Calculated properties

Task: estimate the DFT-r2SCAN result for TcTa8Ga7F48 [P1, #1].
Answer: cell volume V (64 atoms) 1075 Å³

Q: What does DFT-PBEsol give for Hg2PbTeSSe [P21, #4]?
A: The cell volume V (Z = 2) is 367.6 Å³.